cubic VC / r2SCAN meta-GGA / mass density: 5.87 g cm⁻³ / energy relative to the most stable decomposition products: 72 meV/atom / cohesive energy Ec: 6.68 eV atom⁻¹ / density of states at the Fermi level: 0.54 per eV per atom [experimental value: density 5.77 g/cm³ (specific gravity), cohesive energy 7.315 eV per atom (NaCl type)]